First-principles data

With DFT-LDA, we obtain for tetragonal MgAg2SiS4 (I-42m) (P = 2 GPa) a lowest optical phonon frequency at Γ (imaginary shown as negative) of 46.75 cm^-1, an average high-frequency dielectric constant of 6.358, a directionally averaged long-wavelength refractive index of 2.522 and a linear birefringence (e-ray index minus o-ray index) of 0.141. With SevenNet-0+D3(BJ) (machine-learned potential), we obtain for tetragonal ZnIn2ZrN4 (I-4) (lattice parameters set to ZnSc2ZrN4 values) a lowest optical phonon frequency at Γ (imaginary shown as negative) of 114.0 cm^-1. With PET-OMat-S (machine-learned potential), we obtain for trigonal RbAgSnCl6 (P312) a lowest optical phonon frequency at Γ (imaginary shown as negative) of 16.89 cm^-1. With GGA-PBEsol, we obtain for hexagonal BaNiCu (P-6m2) a lowest optical phonon frequency at Γ (imaginary shown as negative) of 91.21 cm^-1, a 300 K lattice-scattering resistivity in the basal plane of 11.45 micro-ohm cm, a ρph(300 K) along c of 28.61 micro-ohm cm, an electron-phonon coupling strength λ of 0.155 and an electron mean free path λ (300 K) of 12.27 nm. With PET-OMat-S (machine-learned potential), we obtain for trigonal TaMo5 (P-3m1) a lowest optical phonon frequency at Γ (imaginary shown as negative) of 159.7 cm^-1. With PET-OMat-S (machine-learned potential), we obtain for orthorhombic Sc2Ni2Sn (Cmmm) a lowest optical phonon frequency at Γ (imaginary shown as negative) of 104.6 cm^-1. With PET-OMAD-S (machine-learned potential), we obtain for KNaS (Pnma) a lowest optical phonon frequency at Γ (imaginary shown as negative) of -88.50 cm^-1. With HSE06 hybrid DFT, we obtain for tetragonal V4CrMn (P4/mmm) a lowest optical phonon frequency at Γ (imaginary shown as negative) of 66.79 cm^-1. Calculations on monoclinic Nb2WTaC4 (Cm) with GGA-PBEsol yield a lowest optical phonon frequency at Γ (imaginary shown as negative) of 116.7 cm^-1, an electron-phonon coupling strength λ of 0.758 and an electron mean free path λ (300 K) of 2.337 nm. Calculations on Zr2NiIn (P4/mmm) with PET-OMat-S (machine-learned potential) yield a lowest optical phonon frequency at Γ (imaginary shown as negative) of 90.84 cm^-1. With PET-OMAD-S (machine-learned potential), we obtain for trigonal TaRuN2 (P321) a lowest optical phonon frequency at Γ (imaginary shown as negative) of -101.3 cm^-1. With GGA-PBEsol, we obtain for rhombohedral BaSiF6 (R-3m) a lowest optical phonon frequency at Γ (imaginary shown as negative) of 22.32 cm^-1.